[r2SCAN+U] ZnCoP2O7 (space group P-1): E(VB) − E(VB−1) in the spin channel of the valence-band maximum = 0.08 eV
[r2SCAN+rVV10] monoclinic Mn1 Na2 Se6 Zr2 (space group C2/m, #12): E(VB) − E(VB−1) in the spin channel of the valence-band maximum = 0.07 eV
[r2SCAN+rVV10] orthorhombic Mn1 Rb2 S4 V1 (space group Fddd, #70): E(VB) − E(VB−1) in the spin channel of the valence-band maximum = 0.00 eV
[r2SCAN] monoclinic Li2 Pb1 Se4 U1 (space group P2/m, #10): E(VB) − E(VB−1) in the spin channel of the valence-band maximum = 0.23 eV
[r2SCAN] triclinic F6 In1 Pd1 (space group P-1, #2): E(VB) − E(VB−1) in the spin channel of the valence-band maximum = 0.91 eV
[r2SCAN+U] monoclinic Ba1 F5 Mn1 (space group C2/c, #15): E(VB) − E(VB−1) in the spin channel of the valence-band maximum = 0.92 eV
[r2SCAN+U] Mg3Fe4Mo6O24 (space group P-1): E(VB) − E(VB−1) in the spin channel of the valence-band maximum = 0.00 eV
[r2SCAN+U] cubic F6 Ni1 Pb1 Rb2 (space group Fm-3m, #225): E(VB) − E(VB−1) in the spin channel of the valence-band maximum = 0.42 eV